Simulation summary

We ran PBEsol+SOC on monoclinic Fe2 Pd7 Pt3 (#12) (remark: another spin order may be lower) and found that its total spin moment is 8.86 μB/formula unit.
When Te1 Zn1 is calculated with r²SCANh, the total spin moment per formula unit is 0.00 μB.
We ran r2SCAN on Ca3La4Si4S5 (R-3m) and found that its total spin moment per formula unit is 0.00 μB.
When Na5LiNi2(CO3)2(PO4)2 (Pm) is calculated with r²SCAN+U, the total magnetic moment per formula unit is 0.00 Bohr magnetons.
When LiCuVF7 (P-1) is calculated with r²SCAN+U, the total magnetic moment per formula unit is 0.00 Bohr magnetons.
We ran r²SCAN+rVV10 on tetragonal Br5 Ca2 Cs1 (#140) and found that its net moment per formula unit is 0.00 μB.
We ran r2SCAN on CsSr2Nb3O10 (P4/mmm) and found that its magnetic moment per formula unit is 0.00 μB.
We ran PBE+U on Cu2MnF8 (P21/c) (remark: another spin order may be lower) and found that its magnetic moment is 5.00 μB per formula unit.
We ran r2SCAN on InNb2O5 (Cmmm) and found that its net moment per formula unit is 0.00 μB.
We ran r²SCANh on Na2PdH4 (P4/mmm) and found that its total spin moment per formula unit is 0.00 μB.
We ran r2SCAN on orthorhombic Mo1 W1 (#65) and found that its magnetic moment is 0.00 μB per formula unit.
When KNa2Bi (Fm-3m) is calculated with PBE, the total spin moment is 0.00 μB per formula unit.
We ran PBEsol on orthorhombic Fe3 Ge3 Sc2 Zr1 (#62) and found that its net magnetic moment is 0.00 μB per formula unit.
When GeB39P40 (P-4) is calculated with r²SCAN+rVV10, the total spin moment is 0.00 μB per formula unit.
When tetragonal Al1 Ca2 Cl1 O3 (#129) is calculated with r²SCAN+rVV10, the total magnetic moment is 0.00 μB/formula unit.
We ran r²SCAN+rVV10 on Ca6N (R-3) and found that its magnetic moment is 0.00 μB per formula unit.
When tetragonal Al8 W5 (#87) is calculated with r2SCAN, the net magnetic moment is 0.00 μB/formula unit.
When V5Se2S6 (C2/m) is calculated with r2SCAN, the net magnetic moment is 9.00 μB per formula unit.
When rhombohedral Al3 Eu2 In1 (#166) is calculated with WC (remark: another spin order may be lower), the total magnetic moment is 14.41 μB per formula unit.
When hexagonal perovskite BaVS3 is calculated with PBE, the total spin moment per formula unit is 0.77 μB.
We ran PBE+U on monoclinic Cr1 Cu2 F7 Li1 (#15) (remark: another spin order may be lower) and found that its magnetic moment is 4.00 μB/formula unit.
We ran r2SCAN on monoclinic Al2 Ti4 Zn5 (#10) and found that its total magnetic moment per formula unit is 0.00 Bohr magnetons.
We ran AM05+SOC on orthorhombic Co6 Hf2 Sc3 Ta1 (#65) (remark: another spin order may be lower) and found that its total spin moment is 3.02 μB/formula unit.
When monoclinic Cl1 Fe3 O10 Te3 (#14) is calculated with r²SCAN+U, the M_tot is 0.00 μB per formula unit.